- CaMgSr2 in Imm2, No. 44: r²SCAN cohesive energy 1.83 eV/atom, density 2.28 g/cm³